DFT (PBEsol) run on Ba2LaRuO6 (space group P-1), at p = 4 GPa (remark: not the ground state; without LO-TO splitting) finished: highest-frequency Γ mode without LO–TO splitting = 754 cm^-1
HSE12 run on ZnBr3 (space group C2), cell parameters taken from CdBr3 (remark: doubtful: it relaxed to a cell whose proportions differ from the given one's by over 8%; without LO-TO splitting) finished: highest-frequency Γ mode without LO–TO splitting = 218 cm^-1
r2SCAN meta-GGA run on InGaAl2P4 (space group P-42m), uniaxial [001] strain of +0.8% (remark: without LO-TO splitting) finished: highest-frequency Γ mode without LO–TO splitting = 424 cm^-1
DFT (PBEsol) run on Mg3CdTeS3 (space group R3m), +1% uniaxial strain along [11-20] (remark: without LO-TO splitting) finished: highest-frequency Γ mode without LO–TO splitting = 318 cm^-1
DFT (PBEsol) run on PbFCl-type GdOCl (remark: without LO-TO splitting) finished: highest-frequency Γ mode without LO–TO splitting = 543 cm^-1
PET-MAD-S 1.6 (machine-learned potential) run on Hg2MgSTe2 (space group Cm) (remark: without LO-TO splitting) finished: highest-frequency Γ mode without LO–TO splitting = 326 cm^-1
PET-OMat-S (machine-learned potential) run on TaSi5C6 (space group P3m1) (remark: without LO-TO splitting) finished: highest-frequency Γ mode without LO–TO splitting = 868 cm^-1
HSE06+D3 run on RuO4 (space group I-42m), at 3 GPa (remark: without LO-TO splitting) finished: highest-frequency Γ mode without LO–TO splitting = 1013 cm^-1
r²SCAN+U run on Cr3(PO4)2 (space group P21/c) (remark: without LO-TO splitting) finished: highest-frequency Γ mode without LO–TO splitting = 1193 cm^-1
r²SCAN+rVV10 run on CsSmMnSe3 (space group Cmcm) (remark: without LO-TO splitting) finished: highest-frequency Γ mode without LO–TO splitting = 255 cm^-1
EAM (force field) run on TaW5 (space group Cmmm), uniaxial [001] strain of -3.6% (remark: without LO-TO splitting) finished: highest-frequency Γ mode without LO–TO splitting = 242 cm^-1
DFT (PBEsol) run on RbLiHfF6 (space group P312) (remark: without LO-TO splitting) finished: highest-frequency Γ mode without LO–TO splitting = 588 cm^-1
r2SCAN meta-GGA run on Ba2Ag(BO3)2 (space group C2/m) (remark: without LO-TO splitting) finished: highest-frequency Γ mode without LO–TO splitting = 1316 cm^-1
DFT (PBEsol) run on tetragonal Heusler Rh2CoSb (remark: without LO-TO splitting) finished: highest-frequency Γ mode without LO–TO splitting = 234 cm^-1
SevenNet-l3i5 (machine-learned potential) run on BaNiGe3 (space group I4mm) (remark: without LO-TO splitting) finished: highest-frequency Γ mode without LO–TO splitting = 195 cm^-1
DFT (PBEsol) run on spinel CdIn2O4 (space group Fd-3m), ε_biax = +1.2% in the (111) plane (remark: without LO-TO splitting) finished: highest-frequency Γ mode without LO–TO splitting = 570 cm^-1
HSEsol run on D022 VNi3, ε_biax = +1.5% in the (001) plane (remark: without LO-TO splitting) finished: highest-frequency Γ mode without LO–TO splitting = 279 cm^-1
SOGGA run on CsLiPdF6 (space group P312) (remark: without LO-TO splitting) finished: highest-frequency Γ mode without LO–TO splitting = 601 cm^-1
DFT (PBEsol) run on InYO2 (space group P63/mmc) (remark: without LO-TO splitting) finished: highest-frequency Γ mode without LO–TO splitting = 567 cm^-1
PET-OMat-S (machine-learned potential) run on V5Mo2 (space group R-3m) (remark: without LO-TO splitting) finished: highest-frequency Γ mode without LO–TO splitting = 264 cm^-1
r²SCAN+U run on LaNiO2(O2) (space group P-1) (remark: without LO-TO splitting) finished: highest-frequency Γ mode without LO–TO splitting = 877 cm^-1
PET-MAD-S 1.6 (machine-learned potential) run on ZrNb2Si6 (space group C222) (remark: without LO-TO splitting) finished: highest-frequency Γ mode without LO–TO splitting = 368 cm^-1
r²SCAN+U run on MnVSbO6 (space group Pbcn) (remark: without LO-TO splitting) finished: highest-frequency Γ mode without LO–TO splitting = 846 cm^-1
PET-OMat-S (machine-learned potential) run on HfTaWMo (space group Pm) (remark: without LO-TO splitting) finished: highest-frequency Γ mode without LO–TO splitting = 187 cm^-1
DFT (PBEsol) run on AgAlSe2 (space group P3m1) (remark: without LO-TO splitting) finished: highest-frequency Γ mode without LO–TO splitting = 360 cm^-1
rVV10 run on C12H8AgN5O3 (space group C2), at p = 2 GPa (remark: without LO-TO splitting) finished: highest-frequency Γ mode without LO–TO splitting = 3165 cm^-1
SevenNet-0 (machine-learned potential) run on TaTiVN3 (space group P-6) (remark: without LO-TO splitting) finished: highest-frequency Γ mode without LO–TO splitting = 574 cm^-1
HSE06 hybrid DFT run on Nb4Cu (space group Fmmm) (remark: without LO-TO splitting) finished: highest-frequency Γ mode without LO–TO splitting = 212 cm^-1
r2SCAN meta-GGA run on InNb3(PO4)6 (space group R3) (remark: without LO-TO splitting) finished: highest-frequency Γ mode without LO–TO splitting = 1285 cm^-1
r2SCAN meta-GGA run on Ba3Er4O9 (space group R32) (remark: without LO-TO splitting) finished: highest-frequency Γ mode without LO–TO splitting = 685 cm^-1
r²SCAN+rVV10 run on Sn2TeS6 (space group P-31m) (remark: without LO-TO splitting) finished: highest-frequency Γ mode without LO–TO splitting = 335 cm^-1
PET-OMAD-S (machine-learned potential) run on ZrAuZn2 (space group F-43m) (remark: without LO-TO splitting) finished: highest-frequency Γ mode without LO–TO splitting = 191 cm^-1